DFT results

Q: What does r2SCAN+rVV10 give for Li2ThCl6 [P-31m]?
A: The net magnetic moment is 0.00 μB per formula unit.

Task: estimate the r2SCAN+rVV10 result for Cs5RbPtTe2 [Pnma].
Answer: net moment per formula unit 0.00 μB

Q: What does r2SCAN+rVV10 give for Zn4InAsSe4 [P1]?
A: The net magnetic moment is 0.00 μB/formula unit.

Q: What does r²SCAN give for Ti8VGe2 [C2/m]?
A: The total spin moment is 0.00 μB/formula unit.

Task: estimate the HSE result for LiLa2MoO6 [P2_1/c].
Answer: net moment per formula unit 1.0 μB

Task: estimate the r²SCAN result for Mg3TiNi2 [Fd-3m].
Answer: magnetic moment 0.00 μB per formula unit

Q: What does r²SCAN give for V5As [Cmmm]?
A: The total magnetic moment per formula unit is 0.34 μB.

Task: estimate the BEEF-vdW result for RhCo [P4/mmm].
Answer: magnetic moment 2.59 μB per formula unit

Q: What does r²SCAN give for Zr2RuIrSb2 [P-4m2]?
A: The magnetic moment is 0.00 μB/formula unit.

Task: estimate the r²SCAN result for AgCoFeF6 [P42nm] (remark: another spin order may be lower).
Answer: total magnetic moment 2.00 μB/formula unit

Q: What does r²SCAN give for zircon-type TaBO4?
A: The total magnetic moment is 0.00 μB/formula unit.

Task: estimate the r²SCAN result for Sc2Mn3Cd4 [Fmmm] (remark: another spin order may be lower).
Answer: magnetic moment 10.42 μB/formula unit

Task: estimate the r2SCAN+rVV10 result for Na3AlAs2 [Ibam].
Answer: total spin moment 0.00 μB/formula unit

Q: What does r2SCAN+rVV10 give for Cu4Sn3Sb [P-6m2]?
A: The net moment per formula unit is 0.00 μB.

Task: estimate the r2SCAN+rVV10 result for Hg8Zn3MnTe12 [P1].
Answer: M_tot 0.00 μB per formula unit

Q: What does r²SCAN give for W7TeO24 [P1]?
A: The total spin moment per formula unit is 0.00 μB.

Q: What does GGA-PBEsol give for Gd6Zn23 [Fm-3m]?
A: The total spin moment is 0.00 μB/formula unit.

Q: What does GGA-PBEsol give for Mo3Fe [Pm-3n] (remark: other calculations of this phase find no net moment)?
A: The total magnetic moment per formula unit is 2.02 μB.

Task: estimate the GGA-PBEsol result for Ti2CrN3 [P-3m1] (remark: another spin order may be lower).
Answer: net magnetic moment 2.15 μB per formula unit

Task: estimate the GGA-PBEsol result for ZrMoCoSi2 [I-4m2] (remark: another spin order may be lower).
Answer: magnetic moment 0.97 μB per formula unit

Q: What does r²SCAN give for W3Fe3N [Fd-3m]?
A: The total magnetic moment per formula unit is 8.04 μB.

Task: estimate the r²SCAN result for BaAu2Sb2 [P21/m].
Answer: total magnetic moment 0.00 μB/formula unit

Task: estimate the GGA-PBEsol result for Cs2NiRhS4 [P2/c] (remark: another spin order may be lower).
Answer: M_tot 1.00 μB per formula unit

Q: What does r²SCAN give for pyrite-type CuSe2?
A: The magnetic moment is 0.00 μB/formula unit.